Computed values

r2SCAN+SOC predicts that mobile electrons in BiB₄O₆(OH)₃ [P1̄] (remark: The electrons are so heavy that they may hop rather than move in bands, which the calculation assumes) has a 600 K Seebeck coefficient when doped to 1e+18 carriers per cubic centimeter of -734 μV K⁻¹, a 600 K Seebeck coefficient when doped to 1e+19 carriers per cubic centimeter of -536 μV K⁻¹, a 600 K Seebeck coefficient when doped to 1e+20 carriers per cubic centimeter of -337 μV K⁻¹ and a 600 K Seebeck coefficient when doped to 1e+21 carriers per cubic centimeter of -137 μV K⁻¹.
r2SCAN+SOC predicts that mobile electrons in CaAg₂GeSe₄ [I222] (remark: The undoped crystal's own electrons and holes change the coefficient by 10 μV/K or more up to 10¹⁸ per cm³ at 300 K, up to 10¹⁹ at 600 K and up to 10²⁰ at 900 K, and the second set's often at heavier doping and lower temperature too. Those values hang on the gap, and on giving electrons and holes the same relaxation time. r2SCAN usually makes a gap too narrow. HSE06 gives these bands a gap of 0.63 eV) has a 600 K Seebeck coefficient when doped to 1e+18 carriers per cubic centimeter of -50 μV K⁻¹, a 600 K Seebeck coefficient when doped to 1e+19 carriers per cubic centimeter of -238 μV K⁻¹, a 600 K Seebeck coefficient when doped to 1e+20 carriers per cubic centimeter of -142 μV K⁻¹ and a 600 K Seebeck coefficient when doped to 1e+21 carriers per cubic centimeter of -73 μV K⁻¹.
r2SCAN+SOC predicts that mobile electrons in aluminum fluoride [Im3̄] has a 600 K Seebeck coefficient when doped to 1e+18 carriers per cubic centimeter of -508 μV K⁻¹, a 600 K Seebeck coefficient when doped to 1e+19 carriers per cubic centimeter of -312 μV K⁻¹ and a 600 K Seebeck coefficient when doped to 1e+20 carriers per cubic centimeter of -134 μV K⁻¹.
r2SCAN+SOC predicts that mobile electrons in stannite Cu₂HgSnTe₄ (remark: The undoped crystal's own electrons and holes change the coefficient by 10 μV/K or more up to 10¹⁹ per cm³ at 300 K, up to 10²⁰ at 600 K and up to 10²⁰ at 900 K, and the second set's often at heavier doping and lower temperature too. Those values hang on the overlap, and on giving electrons and holes the same relaxation time. r2SCAN can close a real gap. HSE06 gives these bands a gap of 0.19 eV) has a 600 K Seebeck coefficient when doped to 1e+18 carriers per cubic centimeter of -20 μV K⁻¹, a 600 K Seebeck coefficient when doped to 1e+19 carriers per cubic centimeter of -25 μV K⁻¹, a 600 K Seebeck coefficient when doped to 1e+20 carriers per cubic centimeter of -60 μV K⁻¹ and a 600 K Seebeck coefficient when doped to 1e+21 carriers per cubic centimeter of -36 μV K⁻¹.
HSE06+SOC predicts that holes in Mg5ZnO6 [C2/m] has a 600 K Seebeck coefficient when doped to 1e+18 carriers per cubic centimeter of 700 μV K⁻¹, a 600 K Seebeck coefficient when doped to 1e+19 carriers per cubic centimeter of 502 μV K⁻¹, a 600 K Seebeck coefficient when doped to 1e+20 carriers per cubic centimeter of 310 μV K⁻¹ and a 600 K Seebeck coefficient when doped to 1e+21 carriers per cubic centimeter of 160 μV K⁻¹.
HSE06+SOC gives holes in Ca2(PO4)Cl [Pbcm] a 600 K Seebeck coefficient when doped to 1e+18 carriers per cubic centimeter of 748 μV K⁻¹, a 600 K Seebeck coefficient when doped to 1e+19 carriers per cubic centimeter of 550 μV K⁻¹, a 600 K Seebeck coefficient when doped to 1e+20 carriers per cubic centimeter of 351 μV K⁻¹ and a 600 K Seebeck coefficient when doped to 1e+21 carriers per cubic centimeter of 149 μV K⁻¹.
r2SCAN+SOC predicts that mobile electrons in AgHfVO₅ [C2/c] has a 600 K Seebeck coefficient when doped to 1e+18 carriers per cubic centimeter of -696 μV K⁻¹, a 600 K Seebeck coefficient when doped to 1e+19 carriers per cubic centimeter of -499 μV K⁻¹, a 600 K Seebeck coefficient when doped to 1e+20 carriers per cubic centimeter of -305 μV K⁻¹ and a 600 K Seebeck coefficient when doped to 1e+21 carriers per cubic centimeter of -135 μV K⁻¹.
r2SCAN+SOC predicts that mobile holes (h⁺) in Ba₃W₂O₉ [R3̄m] has a 600 K Seebeck coefficient when doped to 1e+18 carriers per cubic centimeter of 840 μV K⁻¹, a 600 K Seebeck coefficient when doped to 1e+19 carriers per cubic centimeter of 642 μV K⁻¹, a 600 K Seebeck coefficient when doped to 1e+20 carriers per cubic centimeter of 444 μV K⁻¹ and a 600 K Seebeck coefficient when doped to 1e+21 carriers per cubic centimeter of 246 μV K⁻¹.